First-principles data

r2SCAN+U run on monoclinic NiCa2TeO6 (#14) finished: maximum spin moment within an atomic sphere = 1.71 Bohr magnetons, relative energy of the lowest-lying non-altermagnetic spin structure (lowest altermagnet taken as zero) = -0.3 meV per magnetic atom